r2SCAN+SOC gives Ca substituting for Ba (site 2 of 2) in Ba3Sc2BiO9 (P-3m1) (1 in 6) (remark: doubtful: it includes the strain energy of another functional's geometry) a substitution energy of 0.59 eV. r2SCAN+SOC gives a Hf dopant on a Nb site in hexagonal Y$_{2}$NbIr$_{3}$ (No. 194) (1 in 6) (remark: doubtful: it includes the strain energy of another functional's geometry) a substitution energy of -0.57 eV. MACE-MPA-0 (machine-learned potential) predicts that a Ni dopant on a Pt site in hexagonal Nb$_{2}$Mn$_{3}$Pt (No. 194) (1 in 6) has a substitution energy of 0.60 eV. PET-OMat-S (machine-learned potential) gives a S dopant on a Se site in tetragonal AgCuCdSnSe$_{4}$ (No. 82) (1 in 20) a substitution energy of -0.04 eV. r2SCAN gives a Ga dopant on a Si site (3-fold site) in orthorhombic CeCoSi$_{2}$ (No. 63) (1 in 16) a substitution energy of 0.48 eV. r2SCAN+rVV10 gives a W dopant on a Mo site in tetragonal Ti$_{2}$MoSi$_{2}$ (No. 127) (1 in 6) a substitution energy of 0.26 eV. HSE06 gives a N dopant on a P site in tetragonal Ga$_{4}$PAsSb$_{2}$ (No. 82) (1 in 4) (remark: doubtful: it includes the strain energy of another functional's geometry) a substitution energy of 1.57 eV. mBEEF gives an Au dopant on a Cd site (site 1 of 4) in monoclinic Mg$_{3}$Cd$_{4}$S$_{6}$Se (No. 8) (1 in 8) (remark: doubtful: it includes the strain energy of another functional's geometry) a substitution energy of 2.36 eV. optB88-vdW predicts that V substituting for Au in δ-AuSn (P63/mmc) (1 in 16) (remark: doubtful: it includes the strain energy of another functional's geometry) has a substitution energy of 1.06 eV. r2SCAN gives a Ge dopant on a Sb site in monoclinic Al$_{6}$P$_{5}$Sb (No. 5) (1 in 4) (remark: doubtful) a substitution energy of 1.27 eV. r2SCAN predicts that an As dopant on a Te site (next to 4 Pb and 2 Sn) in triclinic PbSnSTe (No. 2) (1 in 8) (remark: doubtful: it includes the strain energy of another functional's geometry) has a substitution energy of 0.73 eV. vdW-DF-C09 gives Sb substituting for As (site 4 of 4) in InGa6As7 (Imm2) (1 in 14) (remark: doubtful: it includes the strain energy of another functional's geometry) a substitution energy of 0.51 eV. PET-OMat-S (machine-learned potential) predicts that a Co dopant on a Rh site in orthorhombic CaYRh$_{4}$Ge$_{4}$ (No. 65) (1 in 12) has a substitution energy of 0.82 eV. SCAN gives a Ru dopant on an Ir site in trigonal IrAl$_{6}$Si$_{2}$ (No. 157) (1 in 6) (remark: doubtful: it includes the strain energy of another functional's geometry) a substitution energy of 1.10 eV. rMS-RPBEl predicts that a Pd dopant on an Au site (12-fold site) in tetragonal CaAu$_{6}$Ge$_{2}$ (No. 123) (1 in 24) (remark: doubtful: it includes the strain energy of another functional's geometry) has a substitution energy of -0.13 eV. HSE06 predicts that a Sc dopant on a Mo site (site 1 of 3) in trigonal Mo$_{3}$SnS$_{7}$Te (No. 156) (1 in 9) (remark: doubtful: it includes the strain energy of another functional's geometry) has a substitution energy of -0.81 eV.